half-Heusler HfCoBi (space group F-43m) / Meep, on r²SCAN+rVV10 with the gap of HSE06 / ER of the wire-grid polarizer (WGP) at 365 nm: 52.2 dB / wire-grid transmission for the passed polarisation at 365 nm: 56 %
HfZr3Se6Te2 (space group P3m1, no. 156), +1.5% (0001) biaxial strain / HSEsol / calculated band gap Eg: 0.1 eV
Zn3SSe2 (space group P3m1, no. 156) / LDA / atomic volume: 21 Å3/atom
Fe8NiGa3 (space group P-1, no. 2), middle impurity pair / SevenNet-l3i5 (machine-learned potential) (remark: doubtful: the cells may differ in a second way, such as a distortion that only some of them made, so their differences needn't come from the stated change) / E_int of the pair (< 0 for attraction): -0.019 eV